Calculated properties

Compound, Symmetry, Case, Method, Remark, Magnetization M [μB per atom]
Ni3TiS4, "P-43m, no. 215", -, r²SCAN, -, 0.0
MgMnV5O12, "P1, no. 1", -, r2SCAN+U, -, 0.5
NaCoNp2O8, "Cmmm, no. 65", -, r²SCAN, -, 0.5
Fe2PdMn6, C2/m, on the lattice of Fe2PdNi6, r²SCAN, doubtful, 1.2
MnPtSe4, C2/m, -, HSE, -, 0.5
Cu8TlAl27As18Se18, "P-4m2, no. 115", -, HSEsol, -, 0.0
C6H26As2Mn3N8S6, P-1, -, r2SCAN+rVV10, -, 0.1
Sc4TiNi5, "Cmmm, no. 65", -, r²SCAN, -, 0.0
O'3-NaNiO2, -, -, r2SCAN+D4, -, 0.2
ordered EuS0.5Te0.5, "P4/mmm, no. 123", +3% uniaxial strain along [100], GGA-PBEsol, -, 3.5
Ag3PdNi, P2/m, -, HSE12, -, 0.2
Mo4Rh8Co3Ni, Cm, -, HSE, -, 0.4
HfZrRuPtSb2, Pmm2, -, r²SCAN, -, 0.0
TiVIn2, P4/mmm, -, r²SCAN, -, 0.0
Ca2Pt2Zn, "Immm, no. 71", -, r2SCAN+rVV10, -, 0.0
TaCo, "Pnma, no. 62", -, r²SCAN, -, 0.0